When monoclinic Al4P2AsSb (Cm) is calculated with DFT (PBE), the unit-cell volume is 377.2 Å³, the number of atoms in the cell is 16 and the volume per atom is 23.58 Å³.
We ran HISS on monoclinic Zr5V (C2/m) and found that its unit-cell volume is 265.8 Å³ and its number of formula units Z is 2.
We ran r2SCAN+D3(BJ) on monoclinic Mo3ZrS7Te (Pm) and found that its unit-cell volume (12 atoms) is 237.1 Å³.
We ran HSE06 hybrid DFT on TiSi (P4/mmm) and found that its unit-cell volume is 28.55 Å³ and its number of atoms in the cell is 2.
We ran mBEEF on rhombohedral Hf2Cr3Pt (R-3m) and found that its unit-cell volume (hexagonal axes) is 264.3 Å³ and its number of formula units Z is 3.
When rhombohedral NaOsF6 (R-3m) is calculated with vdW-DF-C09, the unit-cell volume (hexagonal axes, Z = 3) is 318.2 Å³.
We ran r2SCAN meta-GGA on rhombohedral Ra3Pd8 (R3m) and found that its unit-cell volume (hexagonal axes) is 747.1 Å³, its number of formula units Z is 3 and its volume per atom is 22.64 Å³.
We ran r2SCAN+D3(BJ) on monoclinic In4PbGe3Te4 (Pm) and found that its unit-cell volume (12 atoms) is 393.8 Å³.
We ran EAM (force field) on Ag2CuAl2 (R-3m) and found that its unit-cell volume (hexagonal axes, Z = 3) is 238.4 Å³ and its volume per atom is 15.89 Å³.
We ran r2SCAN meta-GGA on orthorhombic Ni8Cu3In4Sn4 (Amm2) and found that its unit-cell volume (38 atoms) is 598.1 Å³.
We ran HSE06 hybrid DFT on tetragonal Li2InGaS4 (I-4) and found that its unit-cell volume is 342.5 Å³ and its number of atoms in the cell is 16.
When orthorhombic Sc2ZrN3 (Immm) is calculated with r2SCAN+rVV10, the unit-cell volume is 139.0 Å³ and the number of formula units Z is 2.
We ran r2SCAN meta-GGA on Be3CdS3Se (R3m) and found that its unit-cell volume (hexagonal axes) is 419.4 Å³, its number of formula units Z is 3 and its volume per atom is 17.48 Å³.
We ran r2SCAN meta-GGA on orthorhombic ZrCrSi2 (Pbam) and found that its unit-cell volume is 726.7 Å³ and its number of atoms in the cell is 48.
When tetragonal LaRuSi3 (I4mm) is calculated with r2SCAN meta-GGA, the unit-cell volume (Z = 2) is 181.2 Å³ and the volume per atom is 18.12 Å³.
We ran BEEF-vdW on Cs2K3CuBi2 (R3m) and found that its unit-cell volume (hexagonal axes) is 1060 Å³ and its number of atoms in the cell is 24.
When rhombohedral Ca4N2BrI (R-3m) is calculated with TM, the unit-cell volume (hexagonal axes, 24 atoms) is 513.2 Å³ and the volume per atom is 21.38 Å³.
We ran r2SCAN meta-GGA on Hf2CuGe2PS (P4/nmm) and found that its unit-cell volume (14 atoms) is 227.2 Å³.
When orthorhombic InAsSe (Pbam) is calculated with r2SCAN+rVV10, the unit-cell volume (Z = 8) is 647.5 Å³.
When tetragonal NaSr2SbO (P4/mmm) is calculated with MACE-MPA-0 (machine-learned potential), the unit-cell volume is 124.9 Å³ and the number of formula units Z is 1.
When orthorhombic CsRbMgI4 (Cmcm) is calculated with DFT (PBEsol), the unit-cell volume (Z = 4) is 1222 Å³.
When monoclinic ScPS2Se2 (C2) is calculated with r2SCAN meta-GGA, the unit-cell volume is 302.6 Å³, the number of atoms in the cell is 12 and the volume per atom is 25.21 Å³.
We ran r2SCAN meta-GGA on trigonal Li5BeZnGe2 (P3m1) and found that its unit-cell volume (Z = 1) is 120.4 Å³.
When cubic Na3SeF (Pm-3m) is calculated with r2SCAN meta-GGA, the unit-cell volume (Z = 1) is 89.75 Å³.